Q: What does PBE give for ordered Ga0.5Al0.5Sb (#115)?
A: The cell volume V is 121.3 Å³ and the number of atoms in the cell is 4.

Q: What does mBEEF give for VSi4 (#229)?
A: The cell volume V (10 atoms) is 154.1 Å³ and the volume per atom is 15.41 Å³.

Task: estimate the r²SCAN+U result for LiLa2MnO6 (#148).
Answer: cell volume V (hexagonal axes, 30 atoms) 342.6 Å³ and volume per atom 11.42 Å³

Task: estimate the PBEsol result for CdHfSi2O7 (#5).
Answer: cell volume V (Z = 2) 268.5 Å³